Compound	Space group	System	Method	Remark	Result
BaCaMgP2	#36	-	DFT-HSE06	-	ΔH_f -1.20 eV atom⁻¹
FeH3C4PO4	#9	-	r2SCAN+rVV10	-	m_e* along [10−1] 2.5 mₑ; electron effective mass at 14° from [101] 17 mₑ; electron m* (∥ b) 45 mₑ
perovskite NdScO3	-	for T = 600 K	DFT-r2SCAN	-	κ_L,a 2.6 W/(m·K); lattice thermal conductivity along the b axis 2.6 W/(m·K); κ_lat (c axis) 2.9 W/(m·K)
Ba2ZnSbAs	#11	-	r2SCAN+rVV10	-	rms displacement of Sb along the a axis at 298 K 0.125 Å; u_rms(Sb) along b at 298 K 0.099 Å; root mean square atomic displacement (Sb, ∥ c, 298 K) 0.129 Å; rms displacement of As along the a axis at 298 K 0.120 Å; u_rms(As) along b at 298 K 0.108 Å; root mean square atomic displacement (As, ∥ c, 298 K) 0.121 Å
Rb2Nb3Cl9	#12	-	r2SCAN+rVV10	-	m_e* 20.00 mₑ
BaGe2Te3	#164	-	DFT (LDA)	doubtful: it includes the strain energy of another functional's geometry	ΔH_f -0.54 eV atom⁻¹
Mg2GaSbN4	#31	-	derived from G0W0@HSE06	-	G0W0 correction to the HSE06 band gap 0.69 eV
Hf2ZrSiC4	#156	10% unlike-species pairs, P3m1 ordering	rVV10	doubtful: it includes the strain energy of another functional's geometry	ΔE relative to the P3m1 ordered structure (20% unlike pairs) 0.057 meV atom⁻¹
CuIn2Se4	I-4	-	r2SCAN+rVV10	-	3d-projected local density of states at the Fermi level per eV per copper atom 1.19; 5s-projected local density of states at the Fermi level per eV per indium atom 0.013; 5p-projected local density of states at the Fermi level per eV per indium atom 0.062; 4p-projected local density of states at the Fermi level per eV per selenium atom 0.81
Nb4CuGaC2	#187	-	DFT-r2SCAN	-	calculated E_g 0.00 eV
KF(100)/orthorhombic BaTiO3(100) stack	-	-	r2SCAN+rVV10 with HSE06 band edges	-	VBO (KF relative to BaTiO3) -2.95 eV; CBO (KF relative to BaTiO3) 1.94 eV
CoMo4S8	#156	-	DFT-PBEsol	-	ΔH_f -0.86 eV atom⁻¹
C14H18Br2N2O2	#14	-	r2SCAN+rVV10	-	valence-band hole effective mass at an angle of 7° to c 10 mₑ; hole effective mass along the b axis 21 mₑ; effective mass of holes at 7° to the bc-plane normal 33 mₑ
CsRbF3	#8	-	DFT-r2SCAN	-	hole effective mass along the a axis 18 mₑ; hole effective mass along the b axis 28 mₑ
Ba3MgNb2O9	P-3m1	Mg on Ba's site, site 2d at 1/3 2/3 0.33, in the growth that favours it most	r2SCAN with HSE06 band edges	further charges may be stable	formation energy (charge 0, Fermi level at VBM) 1.96 eV
Ti5Si3C	#193	-	DFT-r2SCAN	-	a-axis resistivity at 300 K 89 uOhm cm; electrical resistivity along the c axis at 300 K 37 uOhm cm
Rb3Ca2Br2Cl5	#139	-	r2SCAN+rVV10	-	distance to the convex hull 10 meV atom⁻¹; E_coh 3.84 eV atom⁻¹; D_calc 2.87 g/cm³
MoSeTe	#1	-	optPBE-vdW	-	N(E) within ~0.4 eV of E_F 0.328 states/eV per atom
Al54Nb13W14O81	#150	-	DFT-r2SCAN	-	net magnetic moment μ 0.00 Bohr magnetons per atom
Mg2Pt3O8	#12	vacancy on the Pt sublattice, Wyck. 2a, frac. coords. 0 0 0	r2SCAN with HSE06 band edges	further charges may be stable	(-3/-2) CTL above the VBM 2.34 eV; (-3/-2) CTL below the CBM 0.70 eV
TlLuSe2(10-14) surface	#166	terminated by Se over TlLu	r2SCAN+rVV10	-	mean tensile surface stress (τ_11 + τ_22)/2 0.5 N/m
LaIn2BiTe4	P2/m	-	SevenNet-l3i5 (machine-learned potential)	-	ΔH_f -0.64 eV atom⁻¹
a-As42S58	-	-	r2SCAN+rVV10	a learned potential made the glass	material density 3.16 g/cm³
CuPt-ordered In0.5Ga0.5P	-	vacancy on the Ga sublattice	r2SCAN with HSE06 band edges	-	unpaired electron count at charge +1 0.00; unpaired electron count at charge 0 1; unpaired electron count at charge -1 0.00; unpaired electron count at charge -3 0.00